Simulation summary

AcBrClF (R3m)
functional: r2SCAN+rVV10 shifted to the HSE06 gap
refractive index at long wavelengths: 1.79
electronic permittivity: 3.22
refractive index at 589 nm: 1.82
birefringence at long wavelengths: 0.015
birefringence at 589 nm: 0.015
Abbe number: 43

trigonal magnesium antimonide, Sc substitutional on Mg, 1a site at (0, 0, 0)
functional: r2SCAN+rVV10 with HSE06 band edges
unpaired electrons (charge +1): 0.00
unpaired electrons (charge 0): 1

CsGdBeS3 (Cmcm)
functional: r2SCAN+rVV10 shifted to the HSE06 gap
refractive index at long wavelengths: 2.14
electronic permittivity: 4.57
refractive index at 589 nm: 2.22
birefringence at long wavelengths: 0.098
birefringence at 589 nm: 0.120
Abbe number: 18

indium aluminum nitride (InAlN2) (Pmc2_1)
functional: r2SCAN
shear modulus: 85 GPa
Young's modulus: 220 GPa